Simulation summary

tetragonal Y2RhIn8 (P4/mmm, No. 123) by r²SCAN → interband ε2 (0.5 eV) 46, interband ε2 (0.75 eV) 40, interband ε2 (1 eV) 43, interband ε2 (1.25 eV) 39, interband ε2 (1.5 eV) 34, interband ε2 (2 eV) 28
monoclinic LaRhZn3 (P2_1/m, No. 11) by r²SCAN → interband ε2 (0.5 eV) 59, interband ε2 (0.75 eV) 42, interband ε2 (1 eV) 38, interband ε2 (1.25 eV) 29, interband ε2 (1.5 eV) 26, interband ε2 (2 eV) 21
monoclinic Ag5AsS5 (C2/m, No. 12) by r²SCAN → interband ε2 (0.5 eV) 39, interband ε2 (0.75 eV) 19, interband ε2 (1 eV) 11, interband ε2 (1.25 eV) 6.5, interband ε2 (1.5 eV) 6.0, interband ε2 (2 eV) 5.8
orthorhombic Ca3YS4 (Cmmm, No. 65) by r²SCAN → interband ε2 (3 eV) 0.19, interband ε2 (5 eV) 4.2
Fe7Zn (Fm-3m) by r²SCAN → interband ε2 (3 eV) 13, interband ε2 (5 eV) 5.0
orthorhombic Sc6RhCu2 (Immm, No. 71) by r²SCAN → interband ε2 (3 eV) 10, interband ε2 (5 eV) 6.8
tetragonal TiNbGa6 (P4/mmm, No. 123) by r²SCAN → interband ε2 (3 eV) 35, interband ε2 (5 eV) 17
DyMo6S8 Chevrel phase by r²SCAN → interband ε2 (0.5 eV) 7.6, interband ε2 (0.75 eV) 3.1, interband ε2 (1 eV) 2.2, interband ε2 (1.25 eV) 1.7, interband ε2 (1.5 eV) 4.7, interband ε2 (2 eV) 15
rhombohedral YScAsTe (R3m, No. 160) by r2SCAN+rVV10 → interband ε2 (0.5 eV) 0.00, interband ε2 (0.75 eV) 0.03, interband ε2 (1 eV) 2.7, interband ε2 (1.25 eV) 9.0, interband ε2 (1.5 eV) 13, interband ε2 (2 eV) 8.9
AgZn3 (Cmcm) by r²SCAN → interband ε2 (0.5 eV) 40, interband ε2 (0.75 eV) 20, interband ε2 (1 eV) 21, interband ε2 (1.25 eV) 14, interband ε2 (1.5 eV) 13, interband ε2 (2 eV) 31
Rh2MnAl (Fm-3m) by r²SCAN → interband ε2 (3 eV) 13, interband ε2 (5 eV) 7.0
cubic HfMo2 (Fd-3m, No. 227) by r²SCAN → interband ε2 (3 eV) 23, interband ε2 (5 eV) 10
Ca2LaYTe4 (P2/m) by r2SCAN+rVV10 → interband ε2 (3 eV) 3.0, interband ε2 (5 eV) 9.0
Pt3Sb2S2 (I213) by r²SCAN → interband ε2 (3 eV) 11, interband ε2 (5 eV) 6.4
monoclinic La2Ni6AlSi (C2/m, No. 12) by r²SCAN → interband ε2 (3 eV) 11, interband ε2 (5 eV) 7.0
orthorhombic MoRu3 (Imm2, No. 44) by r²SCAN → interband ε2 (3 eV) 33, interband ε2 (5 eV) 13